Task: estimate the HSE06+SOC result for AuAgS (No. 11).
Answer: intrinsic Seebeck coefficient at 600 K -242 μV K⁻¹ and intrinsic Seebeck coefficient at 900 K -173 μV K⁻¹

Q: What does HSE06+SOC give for Ag2SnSiTe4 (Fmm2)?
A: The intrinsic Seebeck coefficient at 600 K is -83 μV K⁻¹ and the intrinsic Seebeck coefficient at 900 K is -67 μV K⁻¹.

Q: What does r²SCAN+SOC give for HgZnSe2 (Pna21) (remark: The undoped crystal's own electrons and holes change the coefficient by 10 μV/K or more up to 10¹⁸ per cm³ at 600 K and up to 10¹⁹ at 900 K, and the second set's often at heavier doping and lower temperature too. Those values, of which some even have their sign reversed, hang on the gap, and on giving electrons and holes the same relaxation time. r2SCAN usually makes a gap too narrow. HSE06 gives these bands a gap of 0.97 eV)?
A: The intrinsic Seebeck coefficient along the c axis at 600 K is -352 μV K⁻¹ and the intrinsic Seebeck coefficient along the c axis at 900 K is -238 μV K⁻¹.

Q: What does HSE06+SOC give for InGa2Sb3 (Cc)?
A: The zero-doping Seebeck coefficient at 300 K in the third most conductive principal direction is -558 μV K⁻¹, the zero-doping Seebeck coefficient at 600 K in the third most conductive principal direction is -272 μV K⁻¹ and the zero-doping Seebeck coefficient at 900 K in the third most conductive principal direction is -203 μV K⁻¹.